{"formula": "rhombohedral Ba2Pt", "sg": "R-3m", "xc": "r2SCAN+rVV10", "E_f [eV atom⁻¹]": -0.7}
{"formula": "trigonal NiCuSb2", "sg": "P-3m1", "case": "(10-10) surface plane", "xc": "RPBE", "RPBE adsorption energy of C [eV]": 4.10, "E_ads of CH3 (RPBE) [eV]": 1.01, "ΔE(*C) − ΔE(*CH3) (GGA-RPBE) [eV]": 3.09}
{"formula": "beta-PbF2", "xc": "DFT-PBEsol", "polycrystalline Poisson's ratio ν (Hill average)": 0.358, "longitudinal sound speed in the polycrystalline material [km/s]": 3.700, "lab value": "Poisson's ratio = 0.334 (fluorite, single crystal, 298 K, Hill average of single-crystal constants, resonance), longitudinal speed of sound = 3.431 km/s (fluorite, single crystal, 300 K, Hill average of single-crystal constants, ultrasonic pulse)"}
{"formula": "hexagonal ZrWGe2", "sg": "P-6m2", "xc": "DFT (r2SCAN)", "average volume per atom [A^3/atom]": 19}
{"formula": "monoclinic La2Ni2I", "sg": "C2/m", "xc": "DFT (r2SCAN)", "ρ_calc [g cm⁻³]": 6.55, "signed distance to the hull of all other phases (positive above) [meV atom⁻¹]": 77, "E_coh [eV atom⁻¹]": 4.38, "DOS at the Fermi level [per eV per atom]": 0.68}
{"formula": "cubic Ba2RuTaO6", "sg": "Fm-3m", "xc": "DFT-PBEsol", "lowest Γ-point phonon frequency excluding acoustic modes (imaginary reported as negative) [1/cm]": 120.7}
{"formula": "hexagonal Ta2NbN3", "sg": "P-6m2", "xc": "PET-MAD-S 1.6 (machine-learned potential)", "lowest Γ-point phonon frequency excluding acoustic modes (imaginary reported as negative) [1/cm]": 119.6}
{"formula": "monoclinic Ge5O8F4", "sg": "P2/m", "xc": "r2SCAN+rVV10", "average volume per atom [A^3/atom]": 10}
{"formula": "orthorhombic Ta2CSi", "sg": "Pmm2", "xc": "DFT-PBE", "average volume per atom [A^3/atom]": 15}
{"formula": "monoclinic NaMoClF3", "sg": "Cc", "xc": "DFT (r2SCAN)", "maximal altermagnetic spin-splitting energy [eV]": 0.07, "average altermagnetic spin splitting [eV]": 0.016, "stabilization energy of the best altermagnetic state over the best non-altermagnetic state [meV per magnetic atom]": 2.4}
{"formula": "hexagonal NaI", "sg": "P6_3/mmc", "xc": "r2SCAN+rVV10", "ρ_calc [g cm⁻³]": 3.81, "signed distance to the hull of all other phases (positive above) [meV atom⁻¹]": 7, "E_coh [eV atom⁻¹]": 2.75, "lab value": "NaI (Fm-3m): density = 3.67 g/cm³ (undoped), cohesive energy = 121 kcal/mol (heat of vaporization)"}
{"formula": "half-Heusler NbFeSb", "xc": "DFT (r2SCAN)", "ρ_calc [g cm⁻³]": 8.64, "signed distance to the hull of all other phases (positive above) [meV atom⁻¹]": -19, "E_coh [eV atom⁻¹]": 4.80}
{"formula": "tetragonal Ti4NiBe", "sg": "P4/mmm", "xc": "the learned potential PET-OMATPES, at its own relaxed structure and not DFT's", "equilibrium volume predicted by a machine-learned interatomic potential [A^3/atom]": 14.44, "MLIP formation energy (MLIP-relaxed structures) [eV atom⁻¹]": -0.195, "ΔE_MLIP vs. competing phases (all phases MLIP-relaxed) [meV atom⁻¹]": 19}
{"formula": "trigonal Mg4SeTe3", "sg": "P3m1", "case": "biaxial ε∥ = -0.5%, (0001) plane", "xc": "HSE06@PBE", "theoretical Eg [eV]": 2.9}
{"formula": "rhombohedral GaBAsSb", "sg": "R3m", "case": "biaxial ε∥ = +0.8%, (0001) plane", "xc": "DFT-PBEsol", "lowest Γ-point phonon frequency excluding acoustic modes (imaginary reported as negative) [1/cm]": 70.10}
{"formula": "rhombohedral Na2Mg2Br3Cl3", "sg": "R3", "case": "compare: mixture", "xc": "RPBE against the same mixture", "energy above the competing-phase mixture (RPBE) [meV atom⁻¹]": 69}